Calculations on NaLaPt2O6 [P21/m] with hybrid DFT (HSE06) yield a birefringence at 193 nm from the HSE06 band structure of 0.596 and a refractive index n at 193 nm from the HSE06 band structure of 2.18.